crystal; space group; method; result
RbNiBr3; P63/mmc, #194; r²SCAN+U+rVV10; "mean vibrational wavenumber of the Rb sublattice 54 cm-1; mean vibrational wavenumber of the Ni sublattice 159 cm-1; mean vibrational wavenumber of the Br sublattice 105 cm-1"
Cu2ZnSiSe2S2; C2, #5; DFT (r2SCAN); "mean vibrational wavenumber of the Cu sublattice 121 cm-1; mean vibrational wavenumber of the Zn sublattice 139 cm-1; mean vibrational wavenumber of the Si sublattice 361 cm-1; mean vibrational wavenumber of the Se sublattice 166 cm-1; mean vibrational wavenumber of the S sublattice 282 cm-1"
BaCaSi; P4/nmm; DFT (r2SCAN); "mean vibrational wavenumber of the Ba sublattice 65 cm-1; mean vibrational wavenumber of the Ca sublattice 167 cm-1; mean vibrational wavenumber of the Si sublattice 189 cm-1"
MgRu2O8; P1, #1; r²SCAN+rVV10; "centroid of the phonon DOS 376 cm-1; Debye temperature θD from the average phonon frequency 721 K; largest phonon band gap 318 cm-1; energy of zero-point lattice vibrations 69.9 meV/atom; mass-specific isochoric heat capacity at 298 K 0.575 kJ/(kg K)"
CH3KN2O; Pbca; r²SCAN+rVV10; "mean vibrational wavenumber of the K sublattice 122 cm-1; mean vibrational wavenumber of the C sublattice 970 cm-1; mean vibrational wavenumber of the O sublattice 470 cm-1; mean vibrational wavenumber of the N sublattice 603 cm-1; mean vibrational wavenumber of the H sublattice 1736 cm-1"
K2CaMgSb2; P-4m2, #115; r²SCAN+rVV10; "mean vibrational wavenumber of the K sublattice 94 cm-1; mean vibrational wavenumber of the Ca sublattice 192 cm-1; mean vibrational wavenumber of the Mg sublattice 187 cm-1; mean vibrational wavenumber of the Sb sublattice 92 cm-1"
Gd2ReO5; P4/n, #85; DFT (r2SCAN); "mean vibrational wavenumber of the Gd sublattice 131 cm-1; mean vibrational wavenumber of the Re sublattice 201 cm-1; mean vibrational wavenumber of the O sublattice 419 cm-1"
CdIn2SnAs4; I-42m; r²SCAN+rVV10; "centroid of the phonon DOS 145 cm-1; Debye temperature θD from the average phonon frequency 277 K; largest phonon band gap 14 cm-1; energy of zero-point lattice vibrations 26.9 meV/atom; mass-specific isochoric heat capacity at 298 K 0.250 kJ/(kg K)"
anti-post-perovskite V3PN; -; DFT (r2SCAN); "mean vibrational wavenumber of the V sublattice 238 cm-1; mean vibrational wavenumber of the P sublattice 353 cm-1; mean vibrational wavenumber of the N sublattice 541 cm-1"
GaRhO3; R-3, #148; DFT (r2SCAN); "mean vibrational wavenumber of the Ga sublattice 225 cm-1; mean vibrational wavenumber of the Rh sublattice 262 cm-1; mean vibrational wavenumber of the O sublattice 494 cm-1"
NaTiF4; Pbcn, #60; r²SCAN+U; "mean vibrational wavenumber of the Na sublattice 194 cm-1; mean vibrational wavenumber of the Ti sublattice 314 cm-1; mean vibrational wavenumber of the F sublattice 283 cm-1"
NaCaAlF6·H2O; P21/c, #14; DFT (r2SCAN); "mean vibrational wavenumber of the Na sublattice 175 cm-1; mean vibrational wavenumber of the Ca sublattice 227 cm-1; mean vibrational wavenumber of the Al sublattice 460 cm-1; mean vibrational wavenumber of the O sublattice 429 cm-1; mean vibrational wavenumber of the H sublattice 1709 cm-1; mean vibrational wavenumber of the F sublattice 307 cm-1"